crystal	space group	case	theory	ε$_{zz}$ (z normal to the (0001) plane) [%]
Fe4NiGa2	R-3m	-1.5% biaxial strain in the (0001) plane	DFT-PBEsol	0.962